Calculated properties

With DFT-r2SCAN, we obtain for Ce2ThO6 in Immm a thorium 5f occupation number per atom of 0.6, a centre of gravity of the occupied Th 5f states with respect to the top of the valence band of -1.25 eV, an oxygen 2p occupation number per atom of 4.6 and a centre of gravity of the occupied O 2p states with respect to the top of the valence band of -1.61 eV. With DFT-PBEsol, we obtain for Mg2MoO8Sc2W in No. 12 (-0.75% uniaxial strain along [010]) (remark: not the ground state) a frequency of the lowest Γ-point optical mode (negative values denote imaginary frequencies) of -366.5 cm⁻¹. Calculations on ordered AlP0.6As0.4 in No. 160 with DFT-PBEsol yield a ΔH_f of -0.51 eV per atom. With DFT-r2SCAN, we obtain for Ag2HgCl2Br2 in C2 a m_e* of 0.34 m₀. Calculations on K2NpS6Tl3 in No. 12 with r²SCAN+rVV10 yield an average K Bader charge of 0.81 e, an average Tl Bader charge of 0.61 e, an average Np Bader charge of 1.97 e and an average S Bader charge of -0.90 e. Calculations on Cs2LaS4Tb in No. 10 with r²SCAN+rVV10 yield a ΔE(VB1–VB2) of 0.00 eV. With r²SCAN+rVV10, we obtain for Cu(C4H4N2)(SCN) in P21 a shear modulus μ of 8.4 GPa, an elastic modulus of 22.0 GPa, a Poisson ratio (ν) of 0.32, a mass per unit volume of 2.14 g/cm³, a hydrostatic bulk modulus of 18.6 GPa and a universal elastic anisotropy index of 3.0. With rVV10, we obtain for C4H5NO4Te in No. 2 a G_H of 5.79 GPa, an E_VRH of 15.17 GPa and a Poisson's ratio (Voigt–Reuss–Hill average) of 0.310. Calculations on Na2Zn3(SeO3)4·2H2O in No. 15 with r²SCAN+rVV10 yield an atomic volume of 12.6 Å3/atom. With r²SCAN+rVV10, we obtain for In4IrS2 in No. 12 a resistivity–mean free path product along the worst axis of 197 ×10⁻¹⁶ Ω m². With HSE06+SOC, we obtain for p-type carriers in BaO7SrTa2 in No. 71 a Seebeck coefficient S at T = 600 K and doping concentration 1e+18 cm⁻³ of 722 uV/K, a Seebeck coefficient S at T = 600 K and doping concentration 1e+19 cm⁻³ of 523 uV/K, a Seebeck coefficient S at T = 600 K and doping concentration 1e+20 cm⁻³ of 326 uV/K and a Seebeck coefficient S at T = 600 K and doping concentration 1e+21 cm⁻³ of 138 uV/K. Calculations on p-type carriers in ordered HfSe0.5S1.5 in No. 164 with r²SCAN+SOC (remark: The undoped crystal's own electrons and holes change the coefficient by 10 μV/K or more up to 10¹⁸ per cm³ at 900 K, and the second set's often at heavier doping and lower temperature too. Those values hang on the gap, and on giving electrons and holes the same relaxation time. r2SCAN usually makes a gap too narrow. HSE06 gives these bands a gap of 1.44 eV) yield a Seebeck coefficient S at T = 900 K and doping concentration 1e+18 cm⁻³ of 584 uV/K, a Seebeck coefficient S at T = 900 K and doping concentration 1e+19 cm⁻³ of 500 uV/K, a Seebeck coefficient S at T = 900 K and doping concentration 1e+20 cm⁻³ of 305 uV/K and a Seebeck coefficient S at T = 900 K and doping concentration 1e+21 cm⁻³ of 121 uV/K. Calculations on p-type carriers in magnesium triflate (MgC2S2O6F6) in No. 148 with HSE06+SOC (remark: The holes are so heavy that they may hop rather than move in bands, which the calculation assumes) yield a Seebeck coefficient S at T = 900 K and doping concentration 1e+18 cm⁻³ of 891 uV/K, a Seebeck coefficient S at T = 900 K and doping concentration 1e+19 cm⁻³ of 692 uV/K, a Seebeck coefficient S at T = 900 K and doping concentration 1e+20 cm⁻³ of 494 uV/K and a Seebeck coefficient S at T = 900 K and doping concentration 1e+21 cm⁻³ of 293 uV/K. Calculations on ordered Hf0.5Zr0.5S3 in No. 6 with r²SCAN+rVV10 yield a C11 of 115 GPa, a C12 of 24.7 GPa, a C13 of 11.9 GPa, a C22 of 163 GPa, a C23 of 19.1 GPa and a C33 of 53.2 GPa. Calculations on the (100) surface of Aurivillius-phase SrBi2Ta2O9 in Cmc21 (ending in half a plane of O over Bi) with DFT-r2SCAN yield a filled surface-state position with respect to the VB maximum of 0.28 eV and a direction-averaged surface stress (tensile positive) of -0.8 N/m. Calculations on GaRh2 in No. 139 with DFT-r2SCAN yield an electric field gradient (EFG) V_zz at rhodium nuclei of 0.50 ×10²¹ V/m², an EFG asymmetry parameter η at the Rh site of 0.00, an electric field gradient (EFG) V_zz at gallium nuclei of -2.16 ×10²¹ V/m², an EFG asymmetry parameter η at the Ga site of 0.00, a Ga quadrupolar coupling magnitude of 8.95 MHz and a maximum gallium nuclear quadrupole resonance (NQR) frequency of 4.47 MHz. With r²SCAN+SOC, we obtain for negative charge carriers (e⁻) in NSbSr2Zn in No. 11 (remark: The undoped crystal's own electrons and holes change the coefficient by 10 μV/K or more up to 10¹⁸ per cm³ at 600 K and up to 10¹⁹ at 900 K, and the second set's often at heavier doping and lower temperature too. Those values, of which some even have their sign reversed, hang on the gap, and on giving electrons and holes the same relaxation time. r2SCAN usually makes a gap too narrow. HSE06 gives these bands a gap of 1.00 eV) a maximum PF/τ at room temperature of 14 ×10¹⁰ W/(m K² s), a maximum PF/τ at 600 K of 31 ×10¹⁰ W/(m K² s) and a maximum PF/τ at 900 K of 43 ×10¹⁰ W/(m K² s). Calculations on Br12Cs4Ge3Pb in No. 229 with r²SCAN+rVV10 yield an atomic volume of 35.0 Å3/atom. With r²SCAN+U, we obtain for CaCu3Mn3O12Ru in No. 148 a bulk-to-shear modulus ratio of 1.94, a speed of longitudinal sound waves of 7.60 km/s, a speed of sound (transverse waves) of 4.21 km/s, an average acoustic velocity of 4.69 km/s, a Debye temperature of 654 K and a lower limit of lattice thermal conductivity of 2.0 W m-1 K-1. With r²SCAN+rVV10, we obtain for a film of SrO(100) (Fm-3m) on CsPbBr3(010) (Pnma) a separation work of 0.579 J/m², a shortest interatomic distance across the interface of 2.24 angstrom and an interface dipole potential of -1.69 eV. With DFT-r2SCAN, we obtain for Ag2Eu3In9 in No. 71 a volume dependence of the magnetic moment, ∂ln m/∂ln V of 0.01 and a hydrostatic bulk modulus of 50.1 GPa. Calculations on BiNNi3 in No. 119 with r²SCAN+rVV10 yield a ΔH_f of 0.18 eV per atom. Calculations on p-type carriers in HgC4N3H5Cl2 in No. 11 with r²SCAN+SOC yield a Seebeck coefficient S at room temperature and doping concentration 1e+18 cm⁻³ of 624 uV/K, a Seebeck coefficient S at room temperature and doping concentration 1e+19 cm⁻³ of 427 uV/K, a Seebeck coefficient S at room temperature and doping concentration 1e+20 cm⁻³ of 240 uV/K and a Seebeck coefficient S at room temperature and doping concentration 1e+21 cm⁻³ of 106 uV/K. Calculations on Cs2PtCl4IBr in I4mm with MACE-MPA-0 (machine-learned potential) yield an atomic volume of 37.1 Å3/atom.